ordered Hf$_{1.5}$Zr$_{0.5}$Cu [P4mm]
functional: DFT (r2SCAN)
remark: metallic, and in good metals electrons carry most of the heat
bulk/shear modulus ratio: 2.18
longitudinal sound velocity v$_L$: 4.23 km s⁻¹
transverse wave speed c$_T$: 2.26 km s⁻¹
Debye velocity: 2.52 km s⁻¹
Θ$_D$: 283 K
κ$_{min}$: 0.69 W/(m·K)

CaCu2S2 [P-3m1]
functional: DFT (r2SCAN)
bulk/shear modulus ratio: 2.21
longitudinal sound velocity v$_L$: 5.46 km s⁻¹
transverse wave speed c$_T$: 2.90 km s⁻¹
Debye velocity: 3.24 km s⁻¹
Θ$_D$: 374 K
κ$_{min}$: 0.94 W/(m·K)

Y4BiAsTe2 [P2/m]
functional: r2SCAN+rVV10
remark: metallic, and in good metals electrons carry most of the heat
bulk/shear modulus ratio: 1.67
longitudinal sound velocity v$_L$: 4.33 km s⁻¹
transverse wave speed c$_T$: 2.50 km s⁻¹
Debye velocity: 2.77 km s⁻¹
Θ$_D$: 271 K
κ$_{min}$: 0.56 W/(m·K)

Sc6Pd5Ge [Immm]
functional: DFT (r2SCAN)
remark: metallic, and in good metals electrons carry most of the heat
bulk/shear modulus ratio: 3.29
longitudinal sound velocity v$_L$: 4.92 km s⁻¹
transverse wave speed c$_T$: 2.29 km s⁻¹
Debye velocity: 2.58 km s⁻¹
Θ$_D$: 293 K
κ$_{min}$: 0.77 W/(m·K)

ordered W$_{0.75}$Mo$_{0.25}$Se$_{0.5}$S$_{1.5}$ [P$\bar{6}$m2]
functional: r2SCAN+rVV10
bulk/shear modulus ratio: 1.41
longitudinal sound velocity v$_L$: 3.91 km s⁻¹
transverse wave speed c$_T$: 2.36 km s⁻¹
Debye velocity: 2.61 km s⁻¹
Θ$_D$: 293 K
κ$_{min}$: 0.68 W/(m·K)

In$_2$Cu$_4$MgSc [P4/mmm]
functional: DFT (r2SCAN)
remark: metallic, and in good metals electrons carry most of the heat
bulk/shear modulus ratio: 2.23
longitudinal sound velocity v$_L$: 4.69 km s⁻¹
transverse wave speed c$_T$: 2.48 km s⁻¹
Debye velocity: 2.77 km s⁻¹
Θ$_D$: 328 K
κ$_{min}$: 0.85 W/(m·K)

ordered ZnGe$_{0.5}$Si$_{0.5}$As$_2$ [I$\bar{4}$]
functional: DFT (r2SCAN)
bulk/shear modulus ratio: 1.59
longitudinal sound velocity v$_L$: 5.19 km s⁻¹
transverse wave speed c$_T$: 3.03 km s⁻¹
Debye velocity: 3.36 km s⁻¹
Θ$_D$: 358 K
κ$_{min}$: 0.80 W/(m·K)

Mo8O23 [P2/c]
functional: r2SCAN+U
bulk/shear modulus ratio: 2.00
longitudinal sound velocity v$_L$: 6.13 km s⁻¹
transverse wave speed c$_T$: 3.36 km s⁻¹
Debye velocity: 3.75 km s⁻¹
Θ$_D$: 459 K
κ$_{min}$: 1.2 W/(m·K)